Calculated properties

With DFT-r2SCAN, we obtain for amorphous SiO2–Y2O3 (87.6 mol% SiO2, 12.4 mol% Y2O3) (remark: a learned potential made the glass) a formation energy of -3.083 eV/atom.
Calculations on amorphous Si43Al34Sc16Ti7 oxynitride with 16% N with DFT-r2SCAN (remark: a learned potential made the glass) yield a formation energy of -2.777 eV/atom.
With DFT-r2SCAN, we obtain for amorphous Si0.62Al0.38O1.36N0.3 (remark: a learned potential made the glass) a formation energy of -2.579 eV/atom.
Calculations on amorphous Si9As19Sb12Te18.6Se41.4 (at.%) with r2SCAN+D3 (remark: a learned potential made the glass) yield a formation energy of -0.116 eV/atom.
Calculations on amorphous Si12As22Te52.8Se13.2 (at.%) with r2SCAN+D3 (remark: a learned potential made the glass) yield a formation energy of 0.017 eV/atom.
With r2SCAN+D3, we obtain for amorphous Ge36Se64 (at.%) (remark: a learned potential made the glass) a formation energy of -0.183 eV/atom.
Calculations on amorphous SiO2–SrO–La2O3–MgO (51.9 mol% SiO2, 31.7 mol% SrO, 5.8 mol% La2O3, 10.6 mol% MgO) with DFT-r2SCAN (remark: a learned potential made the glass) yield a formation energy of -3.176 eV/atom.
Calculations on amorphous Ge40Ga15As5S40 with r2SCAN+D3 (remark: a learned potential made the glass) yield a formation energy of -0.248 eV/atom.
With r2SCAN+D3, we obtain for amorphous Sb19Ge18Se53.5Te9.4 (remark: a learned potential made the glass) a formation energy of -0.164 eV/atom.
With DFT-r2SCAN, we obtain for amorphous Y2O3–Al2O3–SiO2 (32 mol% Y2O3, 28 mol% Al2O3, 40 mol% SiO2) (remark: a learned potential made the glass) a formation energy of -3.354 eV/atom.